First-principles data

| Compound | Symmetry | Case | Functional | Remark | Result |
|---|---|---|---|---|---|
| Ba1 Hg1 O2 | P63/mmc | - | PBEsol | - | lowest optical phonon frequency at Γ (imaginary shown as negative) 13.80 cm⁻¹; Tr(κ_L)/3 at 300 K 6.589 W/m-K; in-plane (⊥ c) lattice thermal conductivity at 300 K 5.310 W/m-K; κ_L along the c axis at 300 K 9.148 W/m-K; average lattice thermal conductivity of the isotopically pure crystal at 300 K 6.624 W/m-K |
| Au1 Ga1 Pd2 Sn1 | P3m1 | - | MACE-MPA-0 (machine-learned potential) | - | lowest optical phonon frequency at Γ (imaginary shown as negative) 44.15 cm⁻¹ |
| O4 Pt1 Zr1 | I41md | cell parameters taken from TiPtO4 | SevenNet-l3i5 (machine-learned potential) | - | lowest optical phonon frequency at Γ (imaginary shown as negative) -146.2 cm⁻¹ |
| Ca3 Ga1 Hg2 | P4/mmm | - | r2SCAN | - | lowest optical phonon frequency at Γ (imaginary shown as negative) 46.96 cm⁻¹ |
| Cu4Sn | I4/m | +1.6% biaxial strain in the (001) plane | PBEsol | - | lowest optical phonon frequency at Γ (imaginary shown as negative) 102.5 cm⁻¹ |
| Al5Zn | P-6m2 | - | PET-MAD-S 1.6 (machine-learned potential) | - | lowest optical phonon frequency at Γ (imaginary shown as negative) 35.67 cm⁻¹ |
| Ba1 Ir1 Rh1 | Imma | - | HSE06 | - | lowest optical phonon frequency at Γ (imaginary shown as negative) 23.19 cm⁻¹ |
| Ag2 Al3 Cu1 | Pm | - | HSE06 | - | lowest optical phonon frequency at Γ (imaginary shown as negative) 82.78 cm⁻¹ |
| Si2 W1 | Fddd | - | MACE-MPA-0 (machine-learned potential) | - | lowest optical phonon frequency at Γ (imaginary shown as negative) 128.6 cm⁻¹ |
| Pt3 W1 | Pmmm | - | EAM (force field) | - | lowest optical phonon frequency at Γ (imaginary shown as negative) 31.08 cm⁻¹ |
| monoclinic Cu2GeS3 | - | - | PBEsol | - | lowest optical phonon frequency at Γ (imaginary shown as negative) 66.23 cm⁻¹ |
| Pt3 Sc2 Zn1 | P-3m1 | - | PET-OMat-S (machine-learned potential) | - | lowest optical phonon frequency at Γ (imaginary shown as negative) 40.15 cm⁻¹ |
| PtTiCu2 | Cmmm | - | HISS | - | lowest optical phonon frequency at Γ (imaginary shown as negative) 105.1 cm⁻¹ |
| N1 Zr3 | P6322 | - | MACE-MPA-0 (machine-learned potential) | - | lowest optical phonon frequency at Γ (imaginary shown as negative) 94.38 cm⁻¹ |
| Co1 Cu1 Pd4 W2 | P4/mmm | - | EAM (force field) | - | lowest optical phonon frequency at Γ (imaginary shown as negative) 84.63 cm⁻¹ |
| Ag2 Ga1 Zr1 | I4/mmm | - | PET-OMAD-S (machine-learned potential) | - | lowest optical phonon frequency at Γ (imaginary shown as negative) 113.4 cm⁻¹ |
| F6 N1 O2 P1 | Cmmm | - | PBEsol+D3 | doubtful: it relaxed to a cell whose proportions differ from the given one's by over 8% | lowest optical phonon frequency at Γ (imaginary shown as negative) 21.84 cm⁻¹ |
| BeCd4Se3Te2 | Imm2 | - | r2SCAN | - | lowest optical phonon frequency at Γ (imaginary shown as negative) 28.23 cm⁻¹ |
| Cd3 Se2 Te3 Zn2 | Imm2 | biaxially strained by -1% in the (010) plane | HSE06 | - | lowest optical phonon frequency at Γ (imaginary shown as negative) 30.13 cm⁻¹ |
| In2 N4 Sc1 Y1 | Pm | cell parameters taken from YIn2GaN4 | PBEsol | - | lowest optical phonon frequency at Γ (imaginary shown as negative) 76.87 cm⁻¹ |
| Ge1 La2 Pd2 | Immm | - | PBEsol | - | lowest optical phonon frequency at Γ (imaginary shown as negative) 81.92 cm⁻¹; e-ph coupling constant 0.274; mean free path l_e of conduction electrons at 300 K 7.622 nm |
| InAl3N3P | P3m1 | - | HSE06 | - | lowest optical phonon frequency at Γ (imaginary shown as negative) 91.53 cm⁻¹ |
| Ba3 Cl3 P1 | Pm-3m | - | PBEsol | - | lowest optical phonon frequency at Γ (imaginary shown as negative) 41.06 cm⁻¹; signed birefringence (n_ε − n_ω) 0.000 |
| beta-Sn | - | +1.6% (100) biaxial strain, out-of-plane dimension fixed | HSE06 | - | lowest optical phonon frequency at Γ (imaginary shown as negative) 46.13 cm⁻¹ |